According to PBEsol+DMFT, Ta3NbAl12 (Im-3m) has a linear specific heat coefficient γ of 23.94 mJ/(mol K²).